First-principles data

At the HSE06 + spin-orbit coupling level, valence-band holes in chalcopyrite As<sub>2</sub>GeZn shows a Seebeck coefficient S at T = 300 K and doping concentration 1e+18 cm⁻³ of 392 μV/K, a Seebeck coefficient S at T = 300 K and doping concentration 1e+19 cm⁻³ of 218 μV/K, a Seebeck coefficient S at T = 300 K and doping concentration 1e+20 cm⁻³ of 93 μV/K and a Seebeck coefficient S at T = 300 K and doping concentration 1e+21 cm⁻³ of 36 μV/K.